We ran r2SCAN meta-GGA on TiMnCu4In2 (P4/mmm, No. 123) and found that its electronic density of states near the Fermi level (within about 0.4 eV) is 0.384 states/eV per atom, its electron spin polarization in an energy window around E_F is 8.36 % and its maximum local spin moment is 4.103 μB.